Computed values

Q: What does SevenNet-0 (machine-learned potential) give for ZnWV (P3m1) (+2% isotropic strain within the (11-20) plane)?
A: The energy relative to the unstrained structure is 10.45 meV atom⁻¹ and the average in-plane normal stress (+ tensile, − compressive) is 5.527 GPa.

Q: What does PBEsol give for ZrSi5N8 (F-43m) (using the GeSi5N8 cell parameters)?
A: The calculated lowest direct band-gap energy E_dir is 3.809 eV.

Task: estimate the r2SCAN+U result for NiMgO2 (I4_1/amd).
Answer: one-dimensional rms displacement of Mg atoms at 298 K 0.064 Å, one-dimensional rms displacement of Ni atoms at 298 K 0.058 Å and one-dimensional rms displacement of O atoms at 298 K 0.064 Å

Task: estimate the r2SCAN result for ordered Ba0.5Sr0.5F (R-3m) (at T = 300 K).
Answer: 100 × F_cubic/F_harmonic at classical thermal displacements 30, Γ_4ph as a percentage of Γ_total for heat-carrying phonons 8 and percentage of κ_lat carried by phonon coherences 2

Q: What does r2SCAN give for AlCo2Ti3 (P4/mmm)?
A: The g(E_F) is 0.56 per eV per atom.

Task: estimate the r2SCAN result for Aurivillius-phase NbBi2O5F (Pca2_1).
Answer: 11 component of the elastic stiffness tensor in Voigt notation 173 GPa, 12 component of the elastic stiffness tensor in Voigt notation 46.8 GPa, 13 component of the elastic stiffness tensor in Voigt notation 11.0 GPa, 22 component of the elastic stiffness tensor in Voigt notation 104 GPa, 23 component of the elastic stiffness tensor in Voigt notation 29.0 GPa and 33 component of the elastic stiffness tensor in Voigt notation 151 GPa

Task: estimate the r2SCAN result for WCa2S5 (C2).
Answer: lowest zone-center optical phonon frequency (negative if imaginary) 63.89 cm^-1

Task: estimate the HSE06 result for the N(i) defect in hafnium(IV) nitride (Hf3N4) (C2/m) (remark: further charges may be stable).
Answer: (0/-) thermodynamic transition level above the valence band edge 1.83 eV and (0/-) thermodynamic transition level below the conduction band edge 0.05 eV

Q: What does HSE06 give for Mg(C)–Ge(C) in cubic diamond (carbon)?
A: The E_b (positive means attraction) for (Ge(C)–Mg(C))⁺ formed from Ge(C)⁰ + Mg(C)⁺ is 1.92 eV, the E_b (positive means attraction) for (Ge(C)–Mg(C))⁰ formed from Ge(C)⁰ + Mg(C)⁰ is 2.76 eV, the E_b (positive means attraction) for (Ge(C)–Mg(C))⁻ formed from Ge(C)⁰ + Mg(C)⁻ is 0.33 eV and the E_b (positive means attraction) for (Ge(C)–Mg(C))²⁻ formed from Ge(C)⁰ + Mg(C)²⁻ is -1.63 eV.

Task: estimate the r2SCAN+rVV10 result for PuTlSe2 (P6_3/mmc).
Answer: E above hull 0.0 meV atom⁻¹, energy of cohesion 4.26 eV atom⁻¹, density ρ 8.42 g/cm^3 and heat of formation with spin-orbit effects included -1.335 eV atom⁻¹

Q: What does r2SCAN+D3(BJ) give for H4SnP2F2 (C2/m)?
A: The lowest zone-center optical phonon frequency (negative if imaginary) is 64.81 cm^-1.

Q: What does r2SCAN+rVV10 with HSE06 band edges give for N on Se's site in AlSiSe3 (P-31m) (in the growth that favours it most)?
A: The defect formation energy E^f for a mid-gap Fermi level is 2.61 eV.

Q: What does r2SCAN give for AgPd3Hf8 (P4/mmm)?
A: The g(E_F) is 0.54 per eV per atom.

Q: What does r2SCAN give for a (100) slab of AlMo5V6 (Immm)?
A: The surface energy σ is 2.76 J/m².

Q: What does r2SCAN give for Ti5GaSn2 (I4/mcm) (remark: metallic, and in good metals electrons carry most of the heat)?
A: The bulk-to-shear modulus ratio is 1.88, the compressional wave velocity is 5.54 km s⁻¹, the v_t is 3.09 km s⁻¹, the mean sound velocity v_m is 3.44 km s⁻¹, the θ_D is 392 K and the minimum lattice thermal conductivity is 0.95 W/(m·K).

Q: What does r2SCAN give for KNb12C8Se8 (P3m1)?
A: The calculated energy gap is 0.00 eV.

Q: What does r2SCAN give for IrLaRa2O6 (Fm-3m)?
A: The Re(ε) at 633 nm is 5.8 and the imaginary permittivity ε″ at 633 nm is 0.51.

Task: estimate the r2SCAN+rVV10 result for RhPdTe4 (P2/m).
Answer: calculated monolayer bandgap E_g 0.00 eV

Q: What does r2SCAN give for PdNi2Mg8 (C2/m)?
A: The interband contribution to ε_2 at 0.5 eV is 79, the interband contribution to ε_2 at 0.75 eV is 40, the interband contribution to ε_2 at 1 eV is 22, the interband contribution to ε_2 at 1.25 eV is 20, the interband contribution to ε_2 at 1.5 eV is 21 and the interband contribution to ε_2 at 2 eV is 21.

Q: What does r2SCAN give for YCs3F6 (P2_1/c)?
A: The average net Bader charge per Cs atom is 0.92 e, the average net Bader charge per Y atom is 2.36 e and the average net Bader charge per F atom is -0.85 e.

Q: What does rigid-ion Morse (force field) give for calcium orthostannate (Ca2SnO4) (Pbam) (-1.5% isotropic strain within the (001) plane)?
A: The lowest zone-center optical phonon frequency (negative if imaginary) is 95.94 cm^-1.

Task: estimate the perturbation theory (r2SCAN) result for zinc blende beryllium polonide.
Answer: ε_inf specified in the AMSET settings 8.4

Task: estimate the optB88-vdW result for Fe6SiGe2 (P-62m).
Answer: density of states N(E) averaged over approximately E_F ± 0.2 eV 0.646 states/eV per atom, DOS spin polarization near E_F -56.61 % and maximum site-projected spin moment 2.292 Bohr magnetons

Q: What does SCAN give for PdY2Ge (Amm2)?
A: The cell volume per atom is 22.6 Å³/atom.